Calculated properties

Crystal  Space group  Case  Theory  Remark  Result
Ba2LaBiO6  C2/m  Mg on La's site, in the growth that favours it most  r²SCAN with HSE06 band edges  -  formation energy E_f of the defect with charge +1 for a Fermi level at the top of the valence band 0.28 eV; formation energy E_f of the defect with charge -1 for a Fermi level at the top of the valence band 2.68 eV
Ca₃Ge₂P₄  P2₁/c, No. 14  Ca vacancy, 4e (0.22, 0.18, 0.01), under optimal growth conditions for forming this defect  r²SCAN with HSE06 band edges  further charges may be stable  formation energy E_f of the defect with charge -2 for a Fermi level at the top of the valence band 3.24 eV
AgCuS (silver copper sulfide)  Cmcm, No. 63  Cu vacancy, in the growth regime where the defect forms most readily  r²SCAN with HSE06 band edges  -  formation energy E_f of the defect with charge 0 for a Fermi level at the top of the valence band 0.41 eV; formation energy E_f of the defect with charge -1 for a Fermi level at the top of the valence band 0.46 eV
wurtzite GaSb  P63mc  Mg on Ga's site, in the growth that favours it most  r²SCAN+rVV10 with HSE06 band edges  -  formation energy E_f of the defect with charge 0 for a Fermi level at the top of the valence band 0.60 eV; formation energy E_f of the defect with charge -1 for a Fermi level at the top of the valence band 0.63 eV
ScInSe₂  R3m, No. 160  Sc-on-In antisite, in the growth regime where the defect forms most readily  r²SCAN+rVV10 with HSE06 band edges  further charges may be stable  formation energy E_f of the defect with charge +2 for a Fermi level at the top of the valence band 2.21 eV; formation energy E_f of the defect with charge +1 for a Fermi level at the top of the valence band 2.09 eV; formation energy E_f of the defect with charge 0 for a Fermi level at the top of the valence band 2.18 eV
BiSc(BO3)2  R-3  N on O's site, in the growth that favours it most  r²SCAN with HSE06 band edges  -  formation energy E_f of the defect with charge +3 for a Fermi level at the top of the valence band 2.50 eV; formation energy E_f of the defect with charge +2 for a Fermi level at the top of the valence band 2.23 eV; formation energy E_f of the defect with charge +1 for a Fermi level at the top of the valence band 2.85 eV; formation energy E_f of the defect with charge 0 for a Fermi level at the top of the valence band 3.54 eV; formation energy E_f of the defect with charge -1 for a Fermi level at the top of the valence band 5.12 eV
Pb2ZrTiO6  R3m  interstitial Ta, in the growth that favours it most  r²SCAN with HSE06 band edges  -  formation energy E_f of the defect with charge +4 for a Fermi level at the top of the valence band -4.42 eV
ordered In₀.₂₅Ga₁.₇₅O₃  P1̄, No. 2  In-on-Ga antisite, 2i site at (0.28, 0.04, 0.04), under the growth conditions most favorable for the defect  r²SCAN with HSE06 band edges  -  formation energy E_f of the defect with charge 0 for a Fermi level at the top of the valence band 0.30 eV
BaLaAuSeS₂  Cmcm, No. 63  H in an interstitial position, in the growth regime where the defect forms most readily  r²SCAN+rVV10 with HSE06 band edges  -  formation energy E_f of the defect with charge +1 for a Fermi level at the top of the valence band 0.23 eV; formation energy E_f of the defect with charge -1 for a Fermi level at the top of the valence band 3.17 eV
Si2ON2  Cmc21  interstitial Mo, in the growth that favours it most  r²SCAN with HSE06 band edges  further charges may be stable  formation energy E_f of the defect with charge +4 for a Fermi level at the top of the valence band -0.27 eV; formation energy E_f of the defect with charge +3 for a Fermi level at the top of the valence band -0.77 eV; formation energy E_f of the defect with charge +2 for a Fermi level at the top of the valence band 0.41 eV; formation energy E_f of the defect with charge +1 for a Fermi level at the top of the valence band 3.53 eV; formation energy E_f of the defect with charge 0 for a Fermi level at the top of the valence band 6.50 eV; formation energy E_f of the defect with charge -1 for a Fermi level at the top of the valence band 10.74 eV
Li₃SmSb₂  P3̄m1, No. 164  Te substituting for Sb, in the growth regime where the defect forms most readily  r²SCAN with HSE06 band edges  -  formation energy E_f of the defect with charge +1 for a Fermi level at the top of the valence band 0.00 eV; formation energy E_f of the defect with charge 0 for a Fermi level at the top of the valence band 0.07 eV
Ag₂HgGeS₄  I4̄2m, No. 121  Hg-on-Ag antisite, in the growth regime where the defect forms most readily  r²SCAN with HSE06 band edges  -  formation energy E_f of the defect with charge +1 for a Fermi level at the top of the valence band -0.69 eV; formation energy E_f of the defect with charge 0 for a Fermi level at the top of the valence band 0.53 eV; formation energy E_f of the defect with charge -1 for a Fermi level at the top of the valence band 2.52 eV